Within r²SCAN, Sr2Ru3O8 (C2/m) is found to have a stiffness coefficient c44 of 38.2 GPa, a stiffness coefficient c55 of 51.7 GPa, a stiffness coefficient c66 of 12.0 GPa, a stiffness coefficient c15 of -7.2 GPa, a stiffness coefficient c25 of -7.5 GPa and a stiffness coefficient c35 of -5.1 GPa. ScY₄P₅ (No. 87) was studied in r²SCAN, where its stiffness coefficient c11 equals 197 GPa, its stiffness coefficient c12 equals 45.8 GPa, its stiffness coefficient c13 equals 32.4 GPa, its stiffness coefficient c33 equals 208 GPa, its stiffness coefficient c44 equals 51.4 GPa and its stiffness coefficient c66 equals 64.6 GPa. Ag₂SrSiSe₄ (No. 23) was studied in r²SCAN+rVV10, where its stiffness coefficient c44 equals 18.4 GPa, its stiffness coefficient c55 equals 18.5 GPa and its stiffness coefficient c66 equals 20.1 GPa. Within r²SCAN, SnAgCa (No. 187) is found to have a stiffness coefficient c11 of 132 GPa, a stiffness coefficient c12 of 44.3 GPa, a stiffness coefficient c13 of 24.3 GPa, a stiffness coefficient c33 of 63.5 GPa and a stiffness coefficient c44 of 25.1 GPa.